Calculated properties

With r2SCAN+U, we obtain for Mn2AmCmO6 in Pmn2_1 a convex hull distance ΔE_hull of 9 meV/atom, a total DOS at the Fermi energy of 0.03 per eV per atom, a bare Sommerfeld coefficient of 0.10 ×10⁻⁴ k_B/K per atom, a theoretical density of 9.66 g cm⁻³, a total moment μ_tot of 5 μB per formula unit and a formation energy per atom including spin-orbit coupling of -2.808 eV per atom.
Calculations on Sr8Au2Zn in C2/m with r2SCAN meta-GGA yield a convex hull distance ΔE_hull of 85 meV/atom, a cohesive energy per atom of 2.34 eV per atom, a total DOS at the Fermi energy of 0.96 per eV per atom, a bare Sommerfeld coefficient of 25.0 mJ/(mol K²), a theoretical density of 4.48 g cm⁻³ and a formation energy per atom including spin-orbit coupling of -0.285 eV per atom.
Calculations on Cu3Ni2Zn4 in C2/m with r2SCAN meta-GGA yield a convex hull distance ΔE_hull of 22 meV/atom, a cohesive energy per atom of 3.13 eV per atom, a total DOS at the Fermi energy of 0.29 per eV per atom, a bare Sommerfeld coefficient of 6.12 mJ/(mol K²) and a theoretical density of 8.80 g cm⁻³.
Calculations on Hf2In5Mg in Pbam with r2SCAN meta-GGA yield a convex hull distance ΔE_hull of 49 meV/atom, a cohesive energy per atom of 3.49 eV per atom, a total DOS at the Fermi energy of 0.37 per eV per atom, a bare Sommerfeld coefficient of 6.96 mJ/(mol K²), a theoretical density of 9.18 g cm⁻³ and a formation energy per atom including spin-orbit coupling of -0.190 eV per atom.